Calculations on YAuAl4Ge2 (R-3m) with r2SCAN yield an elastic constant (C11) of 174 GPa, an elastic constant (C12) of 63.8 GPa, an elastic constant (C13) of 47.0 GPa, an elastic constant (C33) of 164 GPa, an elastic constant (C44) of 53.8 GPa and an elastic constant (C14) of 11.6 GPa.

Calculations on Sc6PdP2S3 (C2/m) with r2SCAN yield an elastic constant (C11) of 200 GPa, an elastic constant (C12) of 44.5 GPa, an elastic constant (C13) of 51.9 GPa, an elastic constant (C22) of 175 GPa, an elastic constant (C23) of 80.6 GPa and an elastic constant (C33) of 168 GPa.

Calculations on Ca1 Ga1 Ge1 Sr1 (Amm2) with r2SCAN yield an elastic constant (C44) of 26.8 GPa, an elastic constant (C55) of 32.6 GPa and an elastic constant (C66) of 43.1 GPa.

Calculations on Cu5 Zn3 (Cmmm) with r2SCAN yield an elastic constant (C11) of 150 GPa, an elastic constant (C12) of 133 GPa, an elastic constant (C13) of 136 GPa, an elastic constant (C22) of 167 GPa, an elastic constant (C23) of 121 GPa and an elastic constant (C33) of 167 GPa.

Calculations on monoclinic Cu2SiS3 with r2SCAN yield an elastic constant (C46) of -12.7 GPa.

Calculations on C1 Cu1 O5 Sr2 (I4/m) with r2SCAN yield an elastic constant (C16) of -0.8 GPa.

Calculations on LaNiCu2Zn (Imm2) with r2SCAN yield an elastic constant (C44) of 36.9 GPa, an elastic constant (C55) of 35.8 GPa and an elastic constant (C66) of 11.0 GPa.

Calculations on Ba8Pt3Au2 (C2/m) with r2SCAN yield an elastic constant (C11) of 38.6 GPa, an elastic constant (C12) of 13.8 GPa, an elastic constant (C13) of 15.1 GPa, an elastic constant (C22) of 32.4 GPa, an elastic constant (C23) of 17.0 GPa and an elastic constant (C33) of 35.1 GPa.

Calculations on Co1 Nb3 O24 P6 (P1) with r2SCAN+U yield an elastic constant (C24) of -7.4 GPa, an elastic constant (C25) of -6.6 GPa, an elastic constant (C26) of 0.4 GPa, an elastic constant (C34) of -1.9 GPa, an elastic constant (C35) of -0.5 GPa and an elastic constant (C36) of -0.7 GPa.

With r2SCAN+rVV10, we obtain for C2H4N12 (P21/c) an elastic constant (C46) of 1.4 GPa.

With r2SCAN+rVV10, we obtain for Ba1 F3 O2 (P-1) an elastic constant (C45) of -1.3 GPa, an elastic constant (C46) of -0.1 GPa and an elastic constant (C56) of 0.7 GPa.

Calculations on BaMgRu2O8 (P-3) with r2SCAN yield an elastic constant (C15) of 1.0 GPa.

With r2SCAN, we obtain for Hf1 Pd2 Zn1 (I4/mmm) an elastic constant (C11) of 196 GPa, an elastic constant (C12) of 159 GPa, an elastic constant (C13) of 141 GPa, an elastic constant (C33) of 247 GPa, an elastic constant (C44) of 75.5 GPa and an elastic constant (C66) of 106 GPa.

Calculations on Ag2 S4 Si1 Sr1 (I222) with r2SCAN yield an elastic constant (C11) of 111 GPa, an elastic constant (C12) of 48.9 GPa, an elastic constant (C13) of 41.3 GPa, an elastic constant (C22) of 62.9 GPa, an elastic constant (C23) of 35.2 GPa and an elastic constant (C33) of 62.4 GPa.

Calculations on Zr3VF15 (R-3c) with r2SCAN+U yield an elastic constant (C11) of 169 GPa, an elastic constant (C12) of 57.1 GPa, an elastic constant (C13) of 81.3 GPa, an elastic constant (C33) of 204 GPa, an elastic constant (C44) of 95.5 GPa and an elastic constant (C14) of 39.8 GPa.

Calculations on Ag1 O15 V6 (Cm) with r2SCAN+U yield an elastic constant (C11) of 96.2 GPa, an elastic constant (C12) of 68.2 GPa, an elastic constant (C13) of 47.4 GPa, an elastic constant (C22) of 291 GPa, an elastic constant (C23) of 82.0 GPa and an elastic constant (C33) of 140 GPa.

With r2SCAN, we obtain for BaAgP3O9 (P212121) an elastic constant (C44) of 23.3 GPa, an elastic constant (C55) of 15.5 GPa and an elastic constant (C66) of 23.4 GPa.

With r2SCAN and HSE06, we obtain for Ba2NbF8 (Cm) an elastic constant (C46) of -3.1 GPa.

With r2SCAN, we obtain for Al1 Ca2 F1 O9 Si2 Ti1 (P1) an elastic constant (C44) of 82.9 GPa, an elastic constant (C55) of 67.3 GPa, an elastic constant (C66) of 95.2 GPa, an elastic constant (C14) of -1.3 GPa, an elastic constant (C15) of 37.7 GPa and an elastic constant (C16) of -37.3 GPa.

Calculations on Al3 Au3 Y1 (P21/m) with r2SCAN yield an elastic constant (C44) of 39.8 GPa, an elastic constant (C55) of 41.6 GPa, an elastic constant (C66) of 48.8 GPa, an elastic constant (C15) of -12.1 GPa, an elastic constant (C25) of -1.7 GPa and an elastic constant (C35) of -6.2 GPa.

Calculations on Co1 Fe6 Mn1 (R-3m) with r2SCAN yield an elastic constant (C11) of 319 GPa, an elastic constant (C12) of 116 GPa, an elastic constant (C13) of 73.2 GPa, an elastic constant (C33) of 337 GPa, an elastic constant (C44) of 81.7 GPa and an elastic constant (C14) of -38.9 GPa.

With r2SCAN, we obtain for LaAu2AlSi (P4/nmm) an elastic constant (C11) of 186 GPa, an elastic constant (C12) of 55.6 GPa, an elastic constant (C13) of 92.8 GPa, an elastic constant (C33) of 151 GPa, an elastic constant (C44) of 66.3 GPa and an elastic constant (C66) of 45.5 GPa.

Calculations on Ga3 Rh1 Sr1 (I4mm) with r2SCAN yield an elastic constant (C11) of 112 GPa, an elastic constant (C12) of 33.8 GPa, an elastic constant (C13) of 64.1 GPa, an elastic constant (C33) of 124 GPa, an elastic constant (C44) of 33.9 GPa and an elastic constant (C66) of 20.9 GPa.

Calculations on Co1 Pt1 Rh1 V1 (Pmmm) with r2SCAN yield an elastic constant (C44) of 190 GPa, an elastic constant (C55) of 166 GPa and an elastic constant (C66) of 147 GPa.

Calculations on Sc3Hf2NbN6 (C2/m) with r2SCAN yield an elastic constant (C44) of 185 GPa, an elastic constant (C55) of 185 GPa, an elastic constant (C66) of 176 GPa, an elastic constant (C15) of -21.1 GPa, an elastic constant (C25) of 21.9 GPa and an elastic constant (C35) of 2.6 GPa.

With r2SCAN, we obtain for Ca1 La1 Ru2 Si4 (Pm) an elastic constant (C46) of -7.3 GPa.

With r2SCAN, we obtain for Y2FeRh2Ir2B4 (Fmmm) an elastic constant (C44) of 114 GPa, an elastic constant (C55) of 100 GPa and an elastic constant (C66) of 109 GPa.

With r2SCAN, we obtain for Mg3 Ni2 Pd1 (P4/mmm) an elastic constant (C11) of 130 GPa, an elastic constant (C12) of 83.0 GPa, an elastic constant (C13) of 82.2 GPa, an elastic constant (C33) of 133 GPa, an elastic constant (C44) of 73.5 GPa and an elastic constant (C66) of 74.3 GPa.

With r2SCAN, we obtain for B1 La1 Mo1 O6 (P21) an elastic constant (C46) of 3.8 GPa.

With r2SCAN+rVV10 and r2SCAN, we obtain for Cd1 Mg1 Se2 (P-4m2) an elastic constant (C11) of 79.0 GPa, an elastic constant (C12) of 32.6 GPa, an elastic constant (C13) of 46.4 GPa, an elastic constant (C33) of 62.3 GPa, an elastic constant (C44) of 23.1 GPa and an elastic constant (C66) of 9.0 GPa.

With r2SCAN, we obtain for Mg1 Pd4 (I4/m) an elastic constant (C11) of 208 GPa, an elastic constant (C12) of 117 GPa, an elastic constant (C13) of 130 GPa, an elastic constant (C33) of 192 GPa, an elastic constant (C44) of 77.1 GPa and an elastic constant (C66) of 60.9 GPa.

Calculations on Nb2Rh4Zn3 (C2/m) with r2SCAN yield an elastic constant (C46) of 9.4 GPa.